Simulation summary

r2SCAN shifted to the HSE06 gap gives Rb4KReO6 in C2/m a n∞ of 1.92, an ε∞ of 3.68, an optical constant n at 589 nm of 1.99, an optical birefringence (λ → ∞) of 0.015, a Δn(589 nm) of 0.017 and an Abbe number of 16.
r2SCAN meta-GGA gives Zr2TiC3 in P-3m1 a compression modulus of 237 GPa.
r2SCAN meta-GGA gives the (01-12) surface of Mg2Ni3Si in R-3m (ending in half a plane of NiSi over Mg) a perpendicular relaxation of the outermost nickel atoms away from the slab's central plane of -0.12 Å and a perpendicular relaxation of the outermost silicon atoms away from the slab's central plane of -0.11 Å.
HSE06 hybrid DFT gives Na4UO5 in I4/m a calculated smallest direct gap of 4.15 eV and a calculated Eg^SOC of 3.73 eV.